DFT results

Within r2SCAN+U+rVV10, monoclinic LiVO2F (Cc) is found to have a net magnetization of 0.20 Bohr magnetons per atom.
Within r2SCAN meta-GGA, tetragonal Li5Mg2Cd3P5 (lithium magnesium cadmium phosphide) (I-4m2) is found to have a net magnetization of 0.00 Bohr magnetons per atom.
orthorhombic CeRhGe2 (cerium rhodium germanide) (Cmcm) was studied in r2SCAN meta-GGA, where its net magnetization equals 0.00 Bohr magnetons per atom.
Within r2SCAN+rVV10, monoclinic NaNbOCl4 (C2) is found to have a net magnetization of 0.00 Bohr magnetons per atom.